{"formula": "Sr₂Zr₂TeSe₅", "sg": "P2₁/m", "xc": "r2SCAN+D3", "total magnetic moment [μB per formula unit]": 0.00}
{"formula": "Sr-Eu-Mg compound SrEu₄Mg", "sg": "P4/mmm", "xc": "HISS", "remark": "another spin order may be lower", "net magnetic moment [μB/formula unit]": 30.39}
{"formula": "NaHgGe", "sg": "P21/c", "xc": "r2SCAN meta-GGA", "net magnetic moment [μB per formula unit]": 0.00}
{"formula": "KH₂MnPO₅", "sg": "Pmn2₁", "xc": "r2SCAN meta-GGA", "remark": "not the ground state", "magnetic moment [μB/formula unit]": 5.0}